DFT results

HSEsol gives Co<sub>2</sub>ZnAl<sub>3</sub> (110) (space group P4/mmm, No. 123) (8.1 Å film) a DOS within ~0.2 eV of E<sub>F</sub> of 0.206 states/eV per atom, a spin polarization near E<sub>F</sub> of -23.77 % and a maximum site-projected spin moment of 1.623 Bohr magnetons.

r2SCAN meta-GGA predicts that MgRuGa (100) (space group Amm2, No. 38) (10.5 Å film) has a DOS within ~0.2 eV of E<sub>F</sub> of 0.507 states/eV per atom.

DFT-LDA predicts that MnFeAl<sub>2</sub> (100) (space group I-4m2, No. 119) (5.4 Å film) has a DOS within ~0.2 eV of E<sub>F</sub> of 0.769 states/eV per atom, a spin polarization near E<sub>F</sub> of -29.90 % and a maximum site-projected spin moment of 3.161 Bohr magnetons.

rVV10+SOC gives CuGa<sub>2</sub>S<sub>4</sub> (space group P-3m1, No. 164) (on the lattice of CrGa2S4) a DOS within ~0.2 eV of E<sub>F</sub> of 0.417 states/eV per atom.